Task: estimate the LDA result for MgZnO2 (P-4m2).
Answer: volume of the conventional unit cell 45.81 Å³, number of formula units Z 1 and volume per atom 11.45 Å³

Task: estimate the r2SCAN+U result for monoclinic NiO4W (No. 13).
Answer: volume of the conventional unit cell (Z = 2) 128.6 Å³ and volume per atom 10.72 Å³

Task: estimate the r2SCAN result for tetragonal Ba2InPt2Zn (No. 115).
Answer: volume of the conventional unit cell (Z = 1) 160.0 Å³

Q: What does PBEsol give for hexagonal C5Nb3W2 (No. 187)?
A: The volume of the conventional unit cell is 108.8 Å³, the number of atoms in the cell is 10 and the volume per atom is 10.88 Å³.

Q: What does r2SCAN give for ilmenite NiTiO3 (R-3)?
A: The volume of the conventional unit cell (hexagonal axes, 30 atoms) is 300.9 Å³ and the volume per atom is 10.03 Å³.

Q: What does r2SCAN give for monoclinic Nb2O6Pb (No. 15)?
A: The volume of the conventional unit cell is 475.9 Å³, the number of formula units Z is 4 and the volume per atom is 13.22 Å³.

Q: What does SevenNet-l3i5 (machine-learned potential) give for rhombohedral Cr8Ru5 (No. 166)?
A: The volume of the conventional unit cell (hexagonal axes) is 506.0 Å³ and the number of atoms in the cell is 39.

Task: estimate the PBE result for tetragonal AuBaBiLiP (No. 129).
Answer: volume of the conventional unit cell (Z = 2) 250.2 Å³

Q: What does r2SCAN give for monoclinic Ga2Ge2O7 (No. 14)?
A: The volume of the conventional unit cell (22 atoms) is 262.7 Å³.

Q: What does r2SCAN+rVV10 give for perovskite H3KMg?
A: The volume of the conventional unit cell (Z = 1) is 62.85 Å³.

Task: estimate the PBE result for orthorhombic O2PtRb2 (No. 71).
Answer: volume of the conventional unit cell 189.8 Å³, number of formula units Z 2 and volume per atom 18.98 Å³

Q: What does r2SCAN+U give for Sr2MnMoO6 (P21/c)?
A: The volume of the conventional unit cell (Z = 2) is 257.0 Å³.

Q: What does r2SCAN give for PdNiSn4 (P4/mmm)?
A: The volume of the conventional unit cell is 128.4 Å³ and the number of atoms in the cell is 6.

Task: estimate the r2SCAN result for Cs3Cd2As2F13 (C2/m).
Answer: volume of the conventional unit cell (Z = 2) 704.8 Å³

Task: estimate the r2SCAN result for hexagonal BFeV (No. 189).
Answer: volume of the conventional unit cell (9 atoms) 85.32 Å³ and volume per atom 9.480 Å³

Task: estimate the r2SCAN+rVV10 result for orthorhombic Ac2CuSe4Tl (No. 63).
Answer: volume of the conventional unit cell 976.3 Å³, number of formula units Z 4 and volume per atom 30.51 Å³

Q: What does HSE06 give for tetragonal AsCuMg (No. 129)?
A: The volume of the conventional unit cell is 99.48 Å³ and the number of atoms in the cell is 6.

Task: estimate the r2SCAN result for tetragonal ordered PtGe0.5Si0.5 (No. 123).
Answer: volume of the conventional unit cell (4 atoms) 62.20 Å³ and volume per atom 15.55 Å³

Q: What does r2SCAN give for trigonal MoNbV (No. 156)?
A: The volume of the conventional unit cell is 46.81 Å³ and the number of formula units Z is 1.

Task: estimate the rigid-ion Morse (force field) result for orthorhombic GeO4Si (No. 51).
Answer: volume of the conventional unit cell 226.3 Å³ and number of formula units Z 2

Task: estimate the r2SCAN+rVV10 result for MgAuScSiS4 (P21/c).
Answer: volume of the conventional unit cell 644.8 Å³ and number of atoms in the cell 32

Task: estimate the r2SCAN+U result for orthorhombic O3TlV (No. 57).
Answer: volume of the conventional unit cell 333.4 Å³ and number of atoms in the cell 20

Q: What does PBEsol give for rhombohedral HRb (No. 160)?
A: The volume of the conventional unit cell (hexagonal axes) is 309.1 Å³ and the number of formula units Z is 6.

Task: estimate the r2SCAN result for Zr2GeN4 (Fd-3m).
Answer: volume of the conventional unit cell (56 atoms) 697.2 Å³

Task: estimate the PBE+D3(BJ) result for W2Se3Te (Pmn21).
Answer: volume of the conventional unit cell 252.6 Å³ and number of formula units Z 2

Q: What does r2SCAN give for orthorhombic Ga2GeH2O6 (No. 33)?
A: The volume of the conventional unit cell is 401.3 Å³ and the number of formula units Z is 4.

Q: What does PET-OMat-S (machine-learned potential) give for GaVCSi (P3m1)?
A: The volume of the conventional unit cell is 60.29 Å³ and the number of atoms in the cell is 4.

Q: What does rev-vdW-DF2 give for monoclinic Ge2S4Se2Te (No. 12)?
A: The volume of the conventional unit cell (Z = 2) is 408.9 Å³ and the volume per atom is 22.72 Å³.

Task: estimate the PET-OMAD-S (machine-learned potential) result for Ge2SSe (R-3m).
Answer: volume of the conventional unit cell (hexagonal axes, 12 atoms) 242.8 Å³

Q: What does SevenNet-l3i5 (machine-learned potential) give for tetragonal F5Rb2Ti (No. 123)?
A: The volume of the conventional unit cell (8 atoms) is 165.6 Å³.

Q: What does r2SCAN+rVV10 give for orthorhombic ordered MnSe0.75S0.25 (No. 25)?
A: The volume of the conventional unit cell (8 atoms) is 150.2 Å³ and the volume per atom is 18.77 Å³.

Task: estimate the r2SCAN+rVV10 result for trigonal ordered Rb0.5Na0.5SnAs (No. 156).
Answer: volume of the conventional unit cell (6 atoms) 178.9 Å³ and volume per atom 29.82 Å³